* Ca2Ir3O8 (R-3m): r2SCAN volume 13.0 Å³/atom
* CdCuBi4S8 (No. 12): MACE-MPA-0 (machine-learned potential) volume 24.5 Å³/atom
* Ba2ScPaO6 (Fm-3m): r2SCAN volume 15.7 Å³/atom
* Li12Ba6Fe6InAl5As16P2 (No. 25): r2SCAN volume 20.5 Å³/atom
* Pb3SnO6 (No. 148): AM05 volume 15.0 Å³/atom
* Y2CoIr2Ni (C2/m): PBEsol volume 16.0 Å³/atom
* MgAl (No. 123): r2SCAN+rVV10 volume 18.8 Å³/atom
* MgHg4S5 (P3m1), P3m1 order with 10% unlike pairs: SevenNet-0+D3(BJ) (machine-learned potential) volume 25.2 Å³/atom